DFT results

## PbS₂ (#60)
LDA results
formation enthalpy: -0.42 eV atom⁻¹

## ZnCuYAs₂ (#156)
r²SCAN results
formation enthalpy: -0.81 eV atom⁻¹

## SrAs₄ (#92)
r²SCAN+rVV10 results
formation enthalpy: -0.48 eV atom⁻¹

## Ni₁₄MoTi (#123)
r²SCAN results
formation enthalpy: -0.09 eV atom⁻¹

## Cu₂RuSc₄ (#166)
r²SCAN results
formation enthalpy: -0.29 eV atom⁻¹

## ReW₂Mo₂S₉Te (#8)
HSE06+D3(BJ) results
formation enthalpy: -0.83 eV atom⁻¹

## ZrTi3Ge2 (I4mm)
BEEF-vdW results
remark: doubtful: it includes the strain energy of another functional's geometry
formation enthalpy: -0.61 eV atom⁻¹

## ZnSr₂O₂I₂ (#12)
r²SCAN results
formation enthalpy: -2.27 eV atom⁻¹

## OsPTe (#14)
r²SCAN+rVV10 results
formation enthalpy: -0.44 eV atom⁻¹

## CuCa₂Cs₃Cl₉ (#12)
r²SCAN+rVV10 results
formation enthalpy: -2.26 eV atom⁻¹

## Al₄InCuY (#123)
r²SCAN results
formation enthalpy: -0.27 eV atom⁻¹

## MgTi₂LaC (#123)
LDA results
remark: doubtful: it includes the strain energy of another functional's geometry
formation enthalpy: 0.04 eV atom⁻¹

## ZnLa₄Si₃ (#25)
r²SCAN results
formation enthalpy: -0.69 eV atom⁻¹

## L10-ordered GaMn
r²SCAN results
formation enthalpy: -0.24 eV atom⁻¹

## Al₃Co₃Nb₂TaLi₃ (#9)
SevenNet-0 (machine-learned potential) results
formation enthalpy: -0.16 eV atom⁻¹

## K3Cr2P3S12 (P21/c)
r²SCAN results
formation enthalpy: -0.90 eV atom⁻¹

## Re₄Ca₂SrBaO₁₂ (#105)
HSE results
formation enthalpy: -2.13 eV atom⁻¹

## Re₂ThK₂N₆ (#12)
r²SCAN results
formation enthalpy: -0.69 eV atom⁻¹

## BiCd₂SbO₆ (#148)
r²SCAN results
formation enthalpy: -1.43 eV atom⁻¹

## HfMo2S8 (C2/m)
rev-vdW-DF2 results
formation enthalpy: -0.64 eV atom⁻¹

## NpRh₂K₂Se₆ (#12)
r²SCAN+rVV10 results
formation enthalpy: -1.10 eV atom⁻¹

## Ti2NiOsSb2 (I-42d)
r²SCAN results
formation enthalpy: -0.61 eV atom⁻¹

## Tl₂F₃ (#12)
r²SCAN results
formation enthalpy: -1.92 eV atom⁻¹

## CoMn₃Ta₂ (#166)
r²SCAN results
formation enthalpy: -0.12 eV atom⁻¹

## GaAl2As3 (P31m)
TPSS results
remark: doubtful: it includes the strain energy of another functional's geometry
formation enthalpy: -0.43 eV atom⁻¹

## ReSrGe (#129)
GAM results
formation enthalpy: 0.23 eV atom⁻¹

## perovskite NiGdO₃ (#62)
r²SCAN results
formation enthalpy: -2.46 eV atom⁻¹

## NaKSbH (#156)
GGA-PBEsol results
formation enthalpy: -0.28 eV atom⁻¹

## C₆H₄BClF₃NO₂ (#15)
SevenNet-0+D3(BJ) (machine-learned potential) results
formation enthalpy: -0.81 eV atom⁻¹

## C₁₁H₈Fe₂O₇Te₂ (#2)
r²SCAN+rVV10 results
formation enthalpy: -0.38 eV atom⁻¹

## CaP₂N₄ (#4)
r²SCAN results
formation enthalpy: -1.04 eV atom⁻¹

## Rb₂B₄O₅(OH)₄·H₂O (#2)
r²SCAN results
formation enthalpy: -1.96 eV atom⁻¹